Calculated properties

## MgPt6Ga8 [#148]
r2SCAN results
ΔE_hull: 0.0 meV atom⁻¹
atomization energy per atom: 4.59 eV per atom
electronic DOS g(EF): 0.21 per eV per atom
γ_bare: 7.2 mJ/(mol K²)
crystal density: 11.77 g/cm^3
E_form (SOC): -0.667 eV per atom

## antiperovskite Fe3NiN
r2SCAN results
ΔE_hull: 57 meV atom⁻¹
atomization energy per atom: 4.74 eV per atom
electronic DOS g(EF): 0.73 per eV per atom
γ_bare: 8.55 mJ/(mol K²)
crystal density: 7.47 g/cm^3

## Hf3PdN [#63]
r2SCAN results
ΔE_hull: 0.0 meV atom⁻¹
atomization energy per atom: 6.74 eV per atom
electronic DOS g(EF): 0.43 per eV per atom
γ_bare: 5.10 mJ/(mol K²)
crystal density: 13.25 g/cm^3
E_form (SOC): -1.149 eV per atom

## Ag3Ni2RhO6 [#12]
r²SCAN+U results
ΔE_hull: 91 meV atom⁻¹
electronic DOS g(EF): 0.34 per eV per atom
γ_bare: 9.6 mJ/(mol K²)
crystal density: 7.82 g/cm^3

## YPd2B [#180]
r2SCAN results
ΔE_hull: 66 meV atom⁻¹
atomization energy per atom: 5.38 eV per atom
electronic DOS g(EF): 0.21 per eV per atom
γ_bare: 2.00 mJ/(mol K²)
crystal density: 8.02 g/cm^3

## Ni5Cu2Ga [I4/mmm]
r2SCAN results
ΔE_hull: 29 meV atom⁻¹
atomization energy per atom: 4.35 eV per atom
electronic DOS g(EF): 0.54 per eV per atom
γ_bare: 10.24 mJ/(mol K²)
crystal density: 9.25 g/cm^3

## Zr5Sn [#189]
r2SCAN results
ΔE_hull: 84 meV atom⁻¹
atomization energy per atom: 5.48 eV per atom
electronic DOS g(EF): 1.10 per eV per atom
γ_bare: 15.48 mJ/(mol K²)
crystal density: 6.94 g/cm^3
E_form (SOC): -0.197 eV per atom

## W2RhPt [#123]
r2SCAN results
ΔE_hull: 34 meV atom⁻¹
atomization energy per atom: 6.96 eV per atom
electronic DOS g(EF): 0.60 per eV per atom
γ_bare: 5.60 mJ/(mol K²)
crystal density: 18.5 g/cm^3
E_form (SOC): -0.184 eV per atom

## Bi2CuRhO6 [#14]
r²SCAN+U results
ΔE_hull: 85 meV atom⁻¹
electronic DOS g(EF): 0.27 per eV per atom
γ_bare: 6.3 mJ/(mol K²)
crystal density: 9.08 g/cm^3
E_form (SOC): -1.010 eV per atom

## La2Cr2Si2C [#139]
r²SCAN+rVV10 results
ΔE_hull: 71 meV atom⁻¹
atomization energy per atom: 5.19 eV per atom
electronic DOS g(EF): 0.63 per eV per atom
γ_bare: 10.36 mJ/(mol K²)
crystal density: 5.77 g/cm^3

## quadruple perovskite NdCu3Ru4O12
r²SCAN+U results
ΔE_hull: 22 meV atom⁻¹
electronic DOS g(EF): 0.28 per eV per atom
γ_bare: 13.2 mJ/(mol K²)
crystal density: 7.38 g/cm^3
net magnetic moment excluding 4f moments: 8 μB per formula unit

## ordered Zr0.2Ti0.8Co [#123]
r2SCAN results
ΔE_hull: 17 meV atom⁻¹
atomization energy per atom: 5.18 eV per atom
electronic DOS g(EF): 0.55 per eV per atom
γ_bare: 2.60 mJ/(mol K²)
crystal density: 6.88 g/cm^3

## Sc7Pd2Se2 [#44]
r2SCAN results
ΔE_hull: 10 meV atom⁻¹
atomization energy per atom: 4.79 eV per atom
electronic DOS g(EF): 0.83 per eV per atom
γ_bare: 21.6 mJ/(mol K²)
crystal density: 5.00 g/cm^3

## Nb2Co2Ir [#127]
r2SCAN results
ΔE_hull: 54 meV atom⁻¹
atomization energy per atom: 6.15 eV per atom
electronic DOS g(EF): 0.42 per eV per atom
γ_bare: 4.90 mJ/(mol K²)
crystal density: 11.67 g/cm^3
E_form (SOC): -0.262 eV per atom

## BaZrP2 [R-3m]
r²SCAN+rVV10 results
ΔE_hull: 36 meV atom⁻¹
atomization energy per atom: 5.20 eV per atom
electronic DOS g(EF): 0.13 per eV per atom
γ_bare: 1.20 mJ/(mol K²)
crystal density: 4.88 g/cm^3

## La2Pd2Sn [#71]
r2SCAN results
ΔE_hull: 0.0 meV atom⁻¹
atomization energy per atom: 4.82 eV per atom
electronic DOS g(EF): 0.30 per eV per atom
γ_bare: 3.55 mJ/(mol K²)
crystal density: 8.28 g/cm^3
E_form (SOC): -0.955 eV per atom

## Zr10MnBi5 [#97]
r2SCAN results
ΔE_hull: 0.0 meV atom⁻¹
atomization energy per atom: 4.89 eV per atom
electronic DOS g(EF): 0.71 per eV per atom
γ_bare: 26.7 mJ/(mol K²)
crystal density: 9.11 g/cm^3
E_form (SOC): -0.384 eV per atom

## antiperovskite Mn3IrN
r2SCAN results
ΔE_hull: 2 meV atom⁻¹
atomization energy per atom: 4.83 eV per atom
electronic DOS g(EF): 0.31 per eV per atom
γ_bare: 3.70 mJ/(mol K²)
crystal density: 10.15 g/cm^3
E_form (SOC): -0.502 eV per atom

## Sr2Cu3AgAs4 [#115]
r2SCAN results
ΔE_hull: 16 meV atom⁻¹
atomization energy per atom: 3.55 eV per atom
electronic DOS g(EF): 0.37 per eV per atom
γ_bare: 8.7 mJ/(mol K²)
crystal density: 6.60 g/cm^3

## BaIr2Sn4 [#62]
r2SCAN results
ΔE_hull: 44 meV atom⁻¹
atomization energy per atom: 4.64 eV per atom
electronic DOS g(EF): 0.31 per eV per atom
γ_bare: 5.11 mJ/(mol K²)
crystal density: 10.42 g/cm^3
E_form (SOC): -0.441 eV per atom

## CoNi4Cu5 [#12]
r2SCAN results
ΔE_hull: 72 meV atom⁻¹
atomization energy per atom: 4.21 eV per atom
electronic DOS g(EF): 0.68 per eV per atom
γ_bare: 16.0 mJ/(mol K²)
crystal density: 9.23 g/cm^3

## CaSnRuO6 [P-31c]
r2SCAN results
ΔE_hull: 107 meV atom⁻¹
atomization energy per atom: 4.92 eV per atom
electronic DOS g(EF): 0.45 per eV per atom
γ_bare: 9.54 mJ/(mol K²)
crystal density: 5.01 g/cm^3
E_form (SOC): -1.728 eV per atom

## PdAuZn2 [#51]
r2SCAN results
ΔE_hull: 12 meV atom⁻¹
atomization energy per atom: 3.02 eV per atom
electronic DOS g(EF): 0.25 per eV per atom
γ_bare: 2.40 mJ/(mol K²)
crystal density: 12.18 g/cm^3
E_form (SOC): -0.405 eV per atom

## Ba6IrO2 [#15]
r²SCAN+rVV10 results
ΔE_hull: 83 meV atom⁻¹
atomization energy per atom: 4.24 eV per atom
electronic DOS g(EF): 0.46 per eV per atom
γ_bare: 9.72 mJ/(mol K²)
crystal density: 4.54 g/cm^3
E_form (SOC): -1.262 eV per atom

## Hf3Re2Zn [#123]
r2SCAN results
ΔE_hull: 3 meV atom⁻¹
atomization energy per atom: 6.32 eV per atom
electronic DOS g(EF): 0.58 per eV per atom
γ_bare: 8.22 mJ/(mol K²)
crystal density: 15.2 g/cm^3
E_form (SOC): -0.366 eV per atom

## CdIrAsO6 [#163]
r2SCAN results
ΔE_hull: 49 meV atom⁻¹
atomization energy per atom: 4.26 eV per atom
electronic DOS g(EF): 0.17 per eV per atom
γ_bare: 3.69 mJ/(mol K²)
crystal density: 7.49 g/cm^3
E_form (SOC): -1.151 eV per atom

## La8RhIrPt2 [#10]
r2SCAN results
ΔE_hull: 52 meV atom⁻¹
atomization energy per atom: 5.35 eV per atom
electronic DOS g(EF): 0.76 per eV per atom
γ_bare: 21.5 mJ/(mol K²)
crystal density: 7.49 g/cm^3
E_form (SOC): -0.716 eV per atom

## YNi4Sn [#216]
r2SCAN results
ΔE_hull: 49 meV atom⁻¹
atomization energy per atom: 4.66 eV per atom
electronic DOS g(EF): 0.82 per eV per atom
γ_bare: 11.52 mJ/(mol K²)
crystal density: 8.58 g/cm^3
E_form (SOC): -0.327 eV per atom

## Ca3Pd4Al2 [#12]
r2SCAN results
ΔE_hull: 36 meV atom⁻¹
atomization energy per atom: 4.10 eV per atom
electronic DOS g(EF): 0.45 per eV per atom
γ_bare: 9.54 mJ/(mol K²)
crystal density: 5.21 g/cm^3

## Ti2NbNi2Zn2 [#166]
r2SCAN results
ΔE_hull: 120 meV atom⁻¹
atomization energy per atom: 4.22 eV per atom
electronic DOS g(EF): 0.64 per eV per atom
γ_bare: 10.57 mJ/(mol K²)
crystal density: 7.14 g/cm^3

## Y2C2F [#15]
r2SCAN results
ΔE_hull: 105 meV atom⁻¹
atomization energy per atom: 6.35 eV per atom
electronic DOS g(EF): 0.24 per eV per atom
γ_bare: 2.85 mJ/(mol K²)
crystal density: 4.59 g/cm^3

## Ba3Pt7Al2 [#166]
r2SCAN results
ΔE_hull: 1 meV atom⁻¹
atomization energy per atom: 5.38 eV per atom
electronic DOS g(EF): 0.37 per eV per atom
γ_bare: 10.4 mJ/(mol K²)
crystal density: 12.44 g/cm^3
E_form (SOC): -0.920 eV per atom